Within DFT-r2SCAN, monoclinic SrS4O13 (space group C2/c, No. 15) is found to have a splitting of the top two valence bands of 0.00 eV. Within DFT-r2SCAN, KNa3(SeO3)2 (space group P-3) is found to have a splitting of the top two valence bands of 0.53 eV. Within r²SCAN+rVV10, orthorhombic Na2(NH3)3BC3N3 (space group Cmc21, No. 36) is found to have a splitting of the top two valence bands of 0.13 eV. Within r²SCAN+rVV10, orthorhombic CaSr2P4 (space group Fdd2, No. 43) is found to have a splitting of the top two valence bands of 0.12 eV. monoclinic ScTm2Rb3Te6 (space group C2/m, No. 12) was studied in r²SCAN+rVV10, where its splitting of the top two valence bands equals 0.00 eV. K2SCl4 (space group I4/mmm) was studied in r²SCAN+rVV10, where its splitting of the top two valence bands equals 0.70 eV. Y2Ga3Al3(BO3)8 (space group P1) was studied in DFT-r2SCAN, where its splitting of the top two valence bands equals 0.01 eV. Within DFT-r2SCAN, cubic magnesium hexafluorotitanate (MgTiF6) (space group Fm-3m, No. 225) is found to have a splitting of the top two valence bands of 0.00 eV. NaSr2MnH6 (space group Fm-3m) was studied in DFT-r2SCAN, where its splitting of the top two valence bands equals 0.00 eV. monoclinic BeSiAsP (space group Cc, No. 9) was studied in DFT-r2SCAN, where its splitting of the top two valence bands equals 0.01 eV. Within DFT-r2SCAN, triclinic Pb2Cs3P7O21 (space group P-1, No. 2) is found to have a splitting of the top two valence bands of 0.03 eV. Within r²SCAN+rVV10, orthorhombic ZrAu2Rb2Te4 (space group C222, No. 21) is found to have a splitting of the top two valence bands of 0.56 eV. RbLi2YBr6 (space group R3) was studied in r²SCAN+rVV10, where its splitting of the top two valence bands equals 0.00 eV. Within r²SCAN+rVV10, rhombohedral Al2KCsCl8 (space group R-3, No. 148) is found to have a splitting of the top two valence bands of 0.00 eV. Within r²SCAN+rVV10, RbTlCuCl5 (space group C2/c) is found to have a splitting of the top two valence bands of 0.00 eV. Within DFT-r2SCAN, TlPm(SeO3)2 (space group C2/c) is found to have a splitting of the top two valence bands of 0.00 eV.